Crystal & Symmetry & Case & Method & Calculated band gap [eV] & experiment \\
\hline
AuPt8NiRu2 & Pmm2, No. 25 & (1,1) superlattice & HSE06 & 0.00 & - \\
glaserite-type V2YK3O8 & - & - & DSH & 7.32 & - \\
Y2SeH4 & R-3m, No. 166 & - & r²SCAN+D3(BJ) & 1.54 & - \\
GeSi7 & P-4m2 & -4.5% uniaxial strain along [001], other dimensions held & TASK & 0.33 & - \\
VCrMg14O16 & P4/mmm, No. 123 & - & r²SCAN+U & 1.20 & - \\
ordered Sn0.25Si0.75 & R3m, No. 160 & -0.8% (0001) biaxial strain & B1WC & 0.73 & - \\
antiperovskite InNi3N & - & - & r²SCAN+rVV10 & 0.00 & - \\
NiB & Pnma & - & HISS & 0.00 & NiB (Cmcm): band gap = 0 eV (metallic, no gap) \\